formula & space group & case & theory & temperature coefficient of the phonon-limited resistivity at 300 K (r2SCAN, with any spin-orbit correction) [% per K] \\
\hline
FeB-type HfB & Pnma, orthorhombic & - & Ziman's formula (on r2SCAN's electron-phonon coupling, with PBEsol's spin-orbit correction) & 0.415 \\
YThH4 & P4/mmm, tetragonal & spin-orbit: if heavy & Ziman's formula (on r2SCAN's electron-phonon coupling, with PBEsol's spin-orbit correction) & 0.418 \\